{"compound": "orthorhombic Ga2Zn4Y", "space_group": "Cmmm", "method": "DFT-r2SCAN", "cell volume (14 atoms) [Å³]": 236.5, "volume per atom [Å³]": 16.89}
{"compound": "tetragonal Pt9MnNb2", "space_group": "P4/mmm", "method": "DFT-PBEsol", "unit cell volume (12 atoms) [Å³]": 182.3, "volume per atom [Å³]": 15.19}